compound  symmetry  functional  remark  result
MgLu2Ag  Fm-3m, cubic  DFT-PBEsol  -  cell volume V (16 atoms) 367.6 Å³; volume per atom 22.98 Å³
Y2ZnSbBr  R-3m  DFT-r2SCAN  -  cell volume V (hexagonal axes, Z = 6) 841.8 Å³; volume per atom 28.06 Å³
Ti4MoCo3  P4/mmm, tetragonal  EAM (force field)  -  cell volume V (Z = 1) 119.1 Å³
α-PbO  P4/nmm, tetragonal  DFT (LDA)  -  cell volume V (4 atoms) 77.66 Å³
InGa2Al3As6  P3m1, trigonal  GFN1-xTB (tight binding)  -  cell volume V (Z = 1) 275.3 Å³; volume per atom 22.94 Å³
Mg9CdIn2  P-3m1, trigonal  DFT-PBEsol  -  cell volume V 262.5 Å³; number of formula units Z 1
Ba2ZnO3  C2/c, monoclinic  DFT-HSE06  -  cell volume V (Z = 8) 838.2 Å³
CsRb2MnO4  I-4  DFT-r2SCAN  -  cell volume V (16 atoms) 372.5 Å³; volume per atom 23.28 Å³
Mn2Rh5InB2  P4/mbm, tetragonal  DFT-r2SCAN  -  cell volume V (Z = 2) 265.4 Å³
HfSc3B8  P6/mmm, hexagonal  DFT-PBEsol  -  cell volume V 117.7 Å³; number of atoms in the cell 12
Pd3Zn  R-3m, rhombohedral  DFT-r2SCAN  -  cell volume V (hexagonal axes) 174.2 Å³; number of formula units Z 3; volume per atom 14.52 Å³
Y2GaAlN4  P3m1, trigonal  PET-OMAD-S (machine-learned potential)  -  cell volume V 114.1 Å³; number of formula units Z 1
NbRe47  P-62m  DFT-r2SCAN  -  cell volume V 709.9 Å³; number of formula units Z 1; volume per atom 14.79 Å³
RbNaZnS2  C2/c, monoclinic  BEEF-vdW  -  cell volume V (20 atoms) 530.0 Å³
CaO2  I4/mmm  DFT-PBEsol  -  cell volume V (6 atoms) 71.47 Å³
ThNBr  P4/nmm, tetragonal  r2SCAN+rVV10  -  cell volume V 127.1 Å³; number of atoms in the cell 6
YPt9Sb2  P4/mmm, tetragonal  DFT-r2SCAN  -  cell volume V (Z = 1) 201.7 Å³; volume per atom 16.81 Å³
BaGeSi5N8  Cc  DFT-HSE06  -  cell volume V (Z = 4) 734.4 Å³
ordered MgSe0.75S0.25  P-43m, cubic  DFT-r2SCAN  -  cell volume V 201.9 Å³; number of atoms in the cell 8
LaGaAsF  P4/nmm  DFT-HSE06  -  cell volume V (Z = 2) 165.8 Å³; volume per atom 20.73 Å³
KLaTiO4  P4/nmm, tetragonal  SevenNet-0 (machine-learned potential)  -  cell volume V (14 atoms) 204.1 Å³
Sn4PbSe5  I4/m, tetragonal  DFT-r2SCAN  -  cell volume V (20 atoms) 552.3 Å³
SnSi3C2Ge2  P3m1, trigonal  rVV10  -  cell volume V 133.7 Å³; number of formula units Z 1
C15 MgCu2  -  r2SCAN, at 300 K with vibrations  -  cell volume V 342.2 Å³; number of formula units Z 8
2H-NbSe2  P63/mmc, hexagonal  GFN1-xTB (tight binding)  doubtful: a label or description may not fit the structure that was computed  cell volume V 106.6 Å³; number of formula units Z 2
SrNi2Ge2  I4/mmm  SevenNet-l3i5 (machine-learned potential)  -  cell volume V 181.3 Å³; number of atoms in the cell 10; volume per atom 18.13 Å³
SiSn  F-43m  DFT-r2SCAN  -  cell volume V 219.0 Å³; number of atoms in the cell 8
Pt2PdMn3  P3m1, trigonal  DFT-r2SCAN  not the ground state  cell volume V 91.48 Å³; number of formula units Z 1
ZrPtH  P4/nmm, tetragonal  DFT-r2SCAN  -  cell volume V (Z = 2) 79.98 Å³; volume per atom 13.33 Å³
KZn7Pd7VF48  P1, triclinic  r2SCAN0  -  cell volume V (Z = 1) 796.8 Å³
IrSe2  P-3m1, trigonal  r2SCAN+rVV10  -  cell volume V 59.46 Å³; number of atoms in the cell 3
Ti3NS3  P21/m, monoclinic  DFT-r2SCAN  -  cell volume V 210.7 Å³; number of atoms in the cell 14